Computed values

## CsNaCdTe2 in I-4m2, No. 119
r2SCAN results
net moment: 0.00 μB/formula unit

## BaSn2I6 in R-3m, No. 166
r²SCAN+rVV10 results
total spin moment per formula unit: 0.00 μB